First-principles data

Calculations on Ba₃LaIn₄ in P4/mmm, no. 123 with DFT-r2SCAN yield an energy above hull of 50 meV/atom, a cohesive energy of 3.00 eV/atom, a states at Fermi level of 0.44 per eV per atom, an unenhanced Sommerfeld coefficient of 8.40 mJ/(mol K²) and a density of 5.70 g/cm³. Calculations on Sr2Pt4SnBi3 in P-4m2 with r2SCAN+rVV10 yield an energy above hull of 66 meV/atom, a cohesive energy of 4.59 eV/atom, a states at Fermi level of 0.55 per eV per atom, an unenhanced Sommerfeld coefficient of 13.0 mJ/(mol K²), a density of 11.44 g/cm³ and a formation energy with spin-orbit coupling of -0.558 eV/atom. With PBEsol+DMFT, we obtain for Ta₂TiSi₃C₆ in P3m1, no. 156 an electronic heat capacity coefficient γ of 15.43 mJ/(mol K²). Calculations on Zr₆AuC₄ in Cmcm, no. 63 with DFT-r2SCAN yield an energy above hull of 0.0 meV/atom, a cohesive energy of 7.09 eV/atom, a states at Fermi level of 0.36 per eV per atom, an unenhanced Sommerfeld coefficient of 9.2 mJ/(mol K²), a density of 7.76 g/cm³ and a formation energy with spin-orbit coupling of -0.921 eV/atom. Calculations on Ta₂CrCo in P4/mmm, no. 123 with PBEsol+DMFT yield an electronic heat capacity coefficient γ of 10.624 mJ/(mol K²). Calculations on DyCo₃B₂ in P6/mmm, no. 191 with DFT-r2SCAN yield a vibrational entropy (50 K) of 7.2 J/(mol K), a vibrational entropy (100 K) of 32.4 J/(mol K), a vibrational entropy (200 K) of 86.4 J/(mol K), a vibrational entropy (298 K) of 130.8 J/(mol K), a vibrational entropy (600 K) of 223.8 J/(mol K) and a vibrational entropy (1000 K) of 297.6 J/(mol K). With DFT-r2SCAN, we obtain for Y₂Ir₃AlSi₄ in P-4m2, no. 115 an energy above hull of 62 meV/atom, a cohesive energy of 6.18 eV/atom, a states at Fermi level of 0.45 per eV per atom, an unenhanced Sommerfeld coefficient of 10.5 mJ/(mol K²), a density of 8.82 g/cm³ and a formation energy with spin-orbit coupling of -0.988 eV/atom. Calculations on AuGeS in Pmn2₁, no. 31 with DFT-r2SCAN yield an energy above hull of 69 meV/atom, a cohesive energy of 3.55 eV/atom, a states at Fermi level of 0.37 per eV per atom, an unenhanced Sommerfeld coefficient of 2.64 mJ/(mol K²), a density of 8.26 g/cm³ and a formation energy with spin-orbit coupling of -0.141 eV/atom. With r2SCAN+rVV10, we obtain for Sr₂YHfAs₄ in P2/m, no. 10 an energy above hull of 62 meV/atom, a cohesive energy of 4.78 eV/atom, a states at Fermi level of 0.34 per eV per atom, an unenhanced Sommerfeld coefficient of 6.40 mJ/(mol K²), a density of 5.95 g/cm³ and a formation energy with spin-orbit coupling of -1.391 eV/atom. With DFT-r2SCAN, we obtain for Y₅Ir₄In in P4/mmm, no. 123 an energy above hull of 23 meV/atom, a cohesive energy of 5.98 eV/atom, a states at Fermi level of 0.36 per eV per atom, an unenhanced Sommerfeld coefficient of 8.5 mJ/(mol K²), a density of 10.32 g/cm³ and a formation energy with spin-orbit coupling of -0.807 eV/atom. With PBEsol+DMFT, we obtain for TiVSnS₆ in R3, no. 146 an electronic heat capacity coefficient γ of 8.937 mJ/(mol K²). Calculations on h-ZrRuAs with DFT-r2SCAN yield an energy above hull of 7 meV/atom, a cohesive energy of 5.90 eV/atom, a states at Fermi level of 0.79 per eV per atom, an unenhanced Sommerfeld coefficient of 5.61 mJ/(mol K²) and a density of 9.01 g/cm³. With PBEsol+DMFT, we obtain for Ti₂AgAl₃ in Cmmm, no. 65 an electronic heat capacity coefficient γ of 8.400 mJ/(mol K²). Calculations on CoRu₃ in P-6m2, no. 187 with DFT-r2SCAN yield an isochoric heat capacity (50 K) of 16.0 J/(mol K), an isochoric heat capacity (100 K) of 54.8 J/(mol K), an isochoric heat capacity (200 K) of 84.4 J/(mol K), an isochoric heat capacity (298 K) of 92.4 J/(mol K), an isochoric heat capacity (600 K) of 98.0 J/(mol K) and an isochoric heat capacity (1000 K) of 99.2 J/(mol K). With PBEsol+DMFT, we obtain for ZrCrIr₆ in P4/mmm, no. 123 an electronic heat capacity coefficient γ of 20.472 mJ/(mol K²). With DFT-r2SCAN, we obtain for Ta4W3Pd in Pmmm an energy above hull of 63 meV/atom, a cohesive energy of 7.59 eV/atom, a states at Fermi level of 0.76 per eV per atom, an unenhanced Sommerfeld coefficient of 14.24 mJ/(mol K²), a density of 17.14 g/cm³ and a formation energy with spin-orbit coupling of -0.108 eV/atom. With DFT-r2SCAN, we obtain for antiperovskite Fe₃RhN in Pm-3m, no. 221 an energy above hull of 42 meV/atom, a cohesive energy of 4.98 eV/atom, a states at Fermi level of 0.61 per eV per atom, an unenhanced Sommerfeld coefficient of 7.25 mJ/(mol K²) and a density of 8.36 g/cm³. Calculations on V3Mn8Ga in P3m1 with DFT-r2SCAN yield an energy above hull of 261 meV/atom, a cohesive energy of 3.48 eV/atom, a states at Fermi level of 0.72 per eV per atom, an unenhanced Sommerfeld coefficient of 20.3 mJ/(mol K²) and a density of 6.91 g/cm³. Calculations on Ni₄BC in P4/mmm, no. 123 with PBEsol+DMFT yield an electronic heat capacity coefficient γ of 4.182 mJ/(mol K²). With DFT-r2SCAN, we obtain for BaPd₂P₂ in P4/mmm, no. 123 an isochoric heat capacity (50 K) of 48.5 J/(mol K), an isochoric heat capacity (100 K) of 82.5 J/(mol K), an isochoric heat capacity (200 K) of 109.5 J/(mol K), an isochoric heat capacity (298 K) of 117.0 J/(mol K), an isochoric heat capacity (600 K) of 122.5 J/(mol K) and an isochoric heat capacity (1000 K) of 124.0 J/(mol K). Calculations on Sr₃Al₂SnO₉ in P-3m1, no. 164 with DFT-r2SCAN yield a vibrational entropy (50 K) of 18 J/(mol K), a vibrational entropy (100 K) of 80 J/(mol K), a vibrational entropy (200 K) of 213 J/(mol K), a vibrational entropy (298 K) of 324 J/(mol K), a vibrational entropy (600 K) of 556 J/(mol K) and a vibrational entropy (1000 K) of 740 J/(mol K). Calculations on LaNi₄Si in Cmmm, no. 65 with PBEsol+DMFT yield an electronic heat capacity coefficient γ of 12.084 mJ/(mol K²). Calculations on HfFeAl5 in P4/mmm (-1.2% biaxial strain in the (110) plane) with PBEsol+DMFT yield an electronic heat capacity coefficient γ of 7.686 mJ/(mol K²). Calculations on ScNiIr2 in P4/mmm with DFT-r2SCAN yield an energy above hull of 72 meV/atom, a cohesive energy of 6.30 eV/atom, a states at Fermi level of 0.76 per eV per atom, an unenhanced Sommerfeld coefficient of 7.20 mJ/(mol K²), a density of 14.26 g/cm³ and a formation energy with spin-orbit coupling of -0.564 eV/atom. Calculations on MgNb₂O₅ in Cmcm, no. 63 with PBEsol+DMFT yield an electronic heat capacity coefficient γ of 5.016 mJ/(mol K²). With r2SCAN, harmonic, at constant volume, we obtain for Ir₂Ge₅ in C2/c, no. 15 a harmonic heat capacity at 298 K by r2SCAN of 165.9 J/(mol K). Calculations on NaBa₃BiO₆ in R-3c, no. 167 with DFT-r2SCAN yield an isochoric heat capacity (50 K) of 63 J/(mol K), an isochoric heat capacity (100 K) of 135 J/(mol K), an isochoric heat capacity (200 K) of 210 J/(mol K), an isochoric heat capacity (298 K) of 240 J/(mol K), an isochoric heat capacity (600 K) of 264 J/(mol K) and an isochoric heat capacity (1000 K) of 271 J/(mol K). Calculations on TaCuZn in I4mm, no. 107 with DFT-r2SCAN yield an energy above hull of 75 meV/atom, a cohesive energy of 4.47 eV/atom, a states at Fermi level of 0.47 per eV per atom, an unenhanced Sommerfeld coefficient of 3.30 mJ/(mol K²), a density of 11.99 g/cm³ and a formation energy with spin-orbit coupling of -0.024 eV/atom. With r2SCAN+U, we obtain for Mg₂ScWO₆ in P1, no. 1 a vibrational entropy (50 K) of 6 J/(mol K), a vibrational entropy (100 K) of 30 J/(mol K), a vibrational entropy (200 K) of 100 J/(mol K), a vibrational entropy (298 K) of 166 J/(mol K), a vibrational entropy (600 K) of 314 J/(mol K) and a vibrational entropy (1000 K) of 436 J/(mol K). With DFT-r2SCAN, we obtain for NiCu₆Au in P4/mmm, no. 123 an energy above hull of 13 meV/atom, a cohesive energy of 3.94 eV/atom, a states at Fermi level of 0.27 per eV per atom, an unenhanced Sommerfeld coefficient of 5.04 mJ/(mol K²), a density of 10.95 g/cm³ and a formation energy with spin-orbit coupling of -0.015 eV/atom. Calculations on ScPtP in Pnma, no. 62 with DFT-r2SCAN yield a vibrational entropy (50 K) of 11.4 J/(mol K), a vibrational entropy (100 K) of 31.8 J/(mol K), a vibrational entropy (200 K) of 67.8 J/(mol K), a vibrational entropy (298 K) of 93.6 J/(mol K), a vibrational entropy (600 K) of 143.4 J/(mol K) and a vibrational entropy (1000 K) of 180.9 J/(mol K). With DFT-PBEsol, we obtain for platinum (Pt) (remark: doubtful: the average over energy may be far from the value at the Fermi level itself, and can even change the other way) a heat capacity at constant pressure at 300 K of 25.78 J/(mol K) and an entropy at 298.15 K of 40.87 J/(mol K). In the lab, it shows a heat capacity of 26.1 J/(mol K) and a standard entropy of 41.8 J/(mol K) (fcc, 298 K).